Simulation summary

Calculations on orthorhombic ZrSi3Ge4 in Pmm2, No. 25 with r²SCAN yield a unit cell volume of 187.1 Å³ and a number of atoms in the cell of 8.

With r2SCAN+rVV10, we obtain for MgBeF4 in P3121 a conventional cell volume (18 atoms) of 221.0 Å³.

Calculations on Ta2AlC MAX phase in P63/mmc, No. 194 with HSE yield a volume of the conventional unit cell (8 atoms) of 113.8 Å³ and a volume per atom of 14.23 Å³.

Calculations on BaCaF2 in R-3m with SOGGA yield a unit cell volume (hexagonal axes, 12 atoms) of 305.1 Å³.